* LiMgAlF6 (P321): r²SCAN isochoric heat capacity (50 K) 14.4 J/(mol K), isochoric heat capacity (100 K) 58.5 J/(mol K), isochoric heat capacity (200 K) 135.9 J/(mol K), isochoric heat capacity (298 K) 173.7 J/(mol K), isochoric heat capacity (600 K) 209.7 J/(mol K), isochoric heat capacity (1000 K) 218.7 J/(mol K)
* PtNi4Cu4 (I4/mmm): PBEsol+DMFT electronic heat capacity coefficient γ 31.986 mJ/(mol K²)
* Fe3Al5 (P4/mmm), double counting: fixed, bands: pbesol, kelvin: 600: PBEsol+DMFT at 600 K with a fixed double counting magnetic ions' share of the states at the poorer edge of the gap by DMFT, taken as 0 if there is no gap or a wide band sets it 0.00 %, electronic heat capacity coefficient by DMFT 17.6 mJ/(mol K²)
* CrTiSe4 (P2/m): r²SCAN+rVV10 energy above hull 35 meV/atom, cohesive energy 4.21 eV/atom, states at Fermi level 0.36 per eV per atom, unenhanced Sommerfeld coefficient 5.10 mJ/(mol K²), density 5.29 g/cm³
* CuMnRhSe4 (Imma): r²SCAN energy above hull 0.0 meV/atom, cohesive energy 3.81 eV/atom, states at Fermi level 0.36 per eV per atom, unenhanced Sommerfeld coefficient 6.02 mJ/(mol K²), density 6.44 g/cm³
* KCaP3O9 (P-6c2): r²SCAN isochoric heat capacity (50 K) 53 J/(mol K), isochoric heat capacity (100 K) 108 J/(mol K), isochoric heat capacity (200 K) 182 J/(mol K), isochoric heat capacity (298 K) 228 J/(mol K), isochoric heat capacity (600 K) 300 J/(mol K), isochoric heat capacity (1000 K) 328 J/(mol K)
* LaMnSb2 (P4/nmm): r²SCAN+rVV10 energy above hull 16 meV/atom, cohesive energy 4.18 eV/atom, states at Fermi level 0.24 per eV per atom, unenhanced Sommerfeld coefficient 2.24 mJ/(mol K²), density 6.89 g/cm³, formation energy with spin-orbit coupling -0.865 eV/atom
* Y2FePt4Ge3 (P-4m2): r²SCAN energy above hull 26 meV/atom, cohesive energy 5.62 eV/atom, states at Fermi level 0.40 per eV per atom, unenhanced Sommerfeld coefficient 9.4 mJ/(mol K²), density 11.28 g/cm³, formation energy with spin-orbit coupling -0.880 eV/atom
* YSc2SiC (P4/mmm): r²SCAN energy above hull 102 meV/atom, cohesive energy 5.58 eV/atom, states at Fermi level 0.46 per eV per atom, unenhanced Sommerfeld coefficient 5.35 mJ/(mol K²), density 3.84 g/cm³
* CaNi2GeSb (I4mm): r²SCAN+DMFT at 600 K with a fixed double counting magnetic ions' share of the states at the poorer edge of the gap by DMFT, taken as 0 if there is no gap or a wide band sets it 0.00 %, electronic heat capacity coefficient by DMFT 8.20 mJ/(mol K²)
* Ni5Sb (Cmme): r²SCAN energy above hull 54 meV/atom, cohesive energy 4.33 eV/atom, states at Fermi level 1.11 per eV per atom, unenhanced Sommerfeld coefficient 15.66 mJ/(mol K²), density 9.67 g/cm³, formation energy with spin-orbit coupling -0.028 eV/atom
* Ca4AlSn8 (Pmm2): r²SCAN energy above hull 116 meV/atom, cohesive energy 3.31 eV/atom, states at Fermi level 0.52 per eV per atom, unenhanced Sommerfeld coefficient 16.0 mJ/(mol K²), density 5.21 g/cm³, formation energy with spin-orbit coupling -0.391 eV/atom
* CoNi12Ag3 (P4/mmm): PBEsol+DMFT electronic heat capacity coefficient γ 312.2 mJ/(mol K²)
* Rh5Pt4 (I4/mmm): r²SCAN energy above hull 5 meV/atom, cohesive energy 5.57 eV/atom, states at Fermi level 1.60 per eV per atom, unenhanced Sommerfeld coefficient 34.02 mJ/(mol K²), density 16.58 g/cm³, formation energy with spin-orbit coupling -0.025 eV/atom
* EuAcMg2 (P4/mmm): r²SCAN energy above hull 15 meV/atom, cohesive energy 2.38 eV/atom, states at Fermi level 0.71 per eV per atom, unenhanced Sommerfeld coefficient 6.64 mJ/(mol K²), density 5.19 g/cm³, formation energy with spin-orbit coupling -0.101 eV/atom
* Mo5Al2 (R-3m), at the lattice parameters of Fe5Al2: PBEsol+DMFT electronic heat capacity coefficient γ 7.595 mJ/(mol K²)